Computed values

| formula | symmetry | functional | result |
|---|---|---|---|
| As1 Br6 Cd1 K1 | P312 | r2SCAN+rVV10 | electron occupation of the 3p subshell per potassium atom 6.0; normalized first moment of the occupied K 3p projected density of states about the VBM -12.09 eV; electron occupation of the 4d subshell per cadmium atom 10; normalized first moment of the occupied Cd 4d projected density of states about the VBM -7.17 eV; electron occupation of the 4s subshell per arsenic atom 2.0; normalized first moment of the occupied As 4s projected density of states about the VBM -9.19 eV |
| intermetallic In₄GaBi | P4/mmm | r2SCAN | electron occupation of the 5s subshell per indium atom 1.3; centre of gravity of the occupied In 5s states with respect to the Fermi energy -4.50 eV; electron occupation of the 5p subshell per indium atom 1.7; centre of gravity of the occupied In 5p states with respect to the Fermi energy -3.73 eV; electron occupation of the 4s subshell per gallium atom 1.4; centre of gravity of the occupied Ga 4s states with respect to the Fermi energy -5.00 eV |
| EuNi2B2C | I4/mmm | r2SCAN | electron occupation of the 2p subshell per boron atom 2.5; centre of gravity of the occupied B 2p states with respect to the Fermi energy -4.56 eV; electron occupation of the 2p subshell per carbon atom 3.2; centre of gravity of the occupied C 2p states with respect to the Fermi energy -4.53 eV |
| intermetallic Sr₃Mg₄In₄ | Immm | r2SCAN | electron occupation of the 5s subshell per indium atom 1.6; centre of gravity of the occupied In 5s states with respect to the Fermi energy -5.34 eV; electron occupation of the 5p subshell per indium atom 3.4; centre of gravity of the occupied In 5p states with respect to the Fermi energy -1.39 eV |
| lithium lead indium bromide LiPb₂InBr₆ | R3 | r2SCAN+rVV10 | electron occupation of the 4p subshell per bromine atom 5.4; normalized first moment of the occupied Br 4p projected density of states about the VBM -2.39 eV |
| F6 In1 Si1 Tl1 | P3m1 | r2SCAN | electron occupation of the 6s subshell per thallium atom 1.9; normalized first moment of the occupied Tl 6s projected density of states about the VBM -2.50 eV; electron occupation of the 6p subshell per thallium atom 0.4; normalized first moment of the occupied Tl 6p projected density of states about the VBM -3.87 eV; electron occupation of the 5s subshell per indium atom 1.8; normalized first moment of the occupied In 5s projected density of states about the VBM -0.74 eV |
| Na5I4Cl | I4/mmm | r2SCAN+rVV10 | electron occupation of the 5p subshell per iodine atom 5.7; normalized first moment of the occupied I 5p projected density of states about the VBM -0.98 eV; electron occupation of the 3p subshell per chlorine atom 5.8; normalized first moment of the occupied Cl 3p projected density of states about the VBM -1.82 eV |
| calcium lanthanum copper selenide CaLaCuSe₃ | Pnma | r2SCAN+rVV10 | electron occupation of the 5d subshell per lanthanum atom 1.9; electron occupation of the 4f subshell per lanthanum atom 0.2; normalized first moment of the occupied La 4f projected density of states about the VBM -1.70 eV; electron occupation of the 3d subshell per copper atom 9.7; normalized first moment of the occupied Cu 3d projected density of states about the VBM -2.11 eV; electron occupation of the 4p subshell per selenium atom 4.9 |
| Cs4 H4 O16 S3 Se1 | P1 | r2SCAN | electron occupation of the 3p subshell per sulfur atom 1.3; normalized first moment of the occupied S 3p projected density of states about the VBM -5.89 eV; electron occupation of the 2p subshell per oxygen atom 4.9; normalized first moment of the occupied O 2p projected density of states about the VBM -2.64 eV |
| intermetallic Mg₂Ag₂Au | C2/m | r2SCAN | electron occupation of the 4d subshell per silver atom 9.9; centre of gravity of the occupied Ag 4d states with respect to the Fermi energy -5.17 eV; electron occupation of the 5d subshell per gold atom 9.8; centre of gravity of the occupied Au 5d states with respect to the Fermi energy -4.92 eV |
| CaZn2GaSi | I-4m2 | r2SCAN | electron occupation of the 3d subshell per zinc atom 9.9; centre of gravity of the occupied Zn 3d states with respect to the Fermi energy -7.75 eV; electron occupation of the 4s subshell per gallium atom 1.5; centre of gravity of the occupied Ga 4s states with respect to the Fermi energy -6.38 eV; electron occupation of the 4p subshell per gallium atom 2.8; centre of gravity of the occupied Ga 4p states with respect to the Fermi energy -3.59 eV |
| calcium cobalt fluoride CaCoF₅ | C2/m | r2SCAN+U | electron occupation of the 3d subshell per cobalt atom 6.6; normalized first moment of the occupied Co 3d projected density of states about the VBM -4.05 eV; electron occupation of the 2p subshell per fluorine atom 5.7; normalized first moment of the occupied F 2p projected density of states about the VBM -1.91 eV |
| La2ScAl | P21/m | r2SCAN | electron occupation of the 5d subshell per lanthanum atom 2.5; centre of gravity of the occupied La 5d states with respect to the Fermi energy -1.29 eV; electron occupation of the 4f subshell per lanthanum atom 0.1; centre of gravity of the occupied La 4f states with respect to the Fermi energy -0.78 eV; electron occupation of the 3d subshell per scandium atom 1.6; centre of gravity of the occupied Sc 3d states with respect to the Fermi energy -0.91 eV |
| lanthanum nickel tin antimonide La₂Ni₄Sn₃Sb | P-4m2 | r2SCAN | electron occupation of the 5d subshell per lanthanum atom 2.2; centre of gravity of the occupied La 5d states with respect to the Fermi energy -2.48 eV; electron occupation of the 4f subshell per lanthanum atom 0.2; centre of gravity of the occupied La 4f states with respect to the Fermi energy -1.64 eV; electron occupation of the 3d subshell per nickel atom 8.9; centre of gravity of the occupied Ni 3d states with respect to the Fermi energy -1.79 eV |
| intermetallic Y₅NiRu₄ | P4/mmm | r2SCAN | electron occupation of the 4d subshell per yttrium atom 2.1; centre of gravity of the occupied Y 4d states with respect to the Fermi energy -1.85 eV; electron occupation of the 3d subshell per nickel atom 8.9; centre of gravity of the occupied Ni 3d states with respect to the Fermi energy -1.58 eV; electron occupation of the 4d subshell per ruthenium atom 7.5; centre of gravity of the occupied Ru 4d states with respect to the Fermi energy -1.47 eV |
| intermetallic LaTiIr | P4/nmm | r2SCAN | electron occupation of the 5d subshell per iridium atom 8.0; centre of gravity of the occupied Ir 5d states with respect to the Fermi energy -3.04 eV |